First-principles data

r2SCAN meta-GGA gives Cd on AlAs(110) an interface energy of 0.79 J/m².
r2SCAN meta-GGA predicts that In on BAs (110) has an interface energy of 0.838 J/m².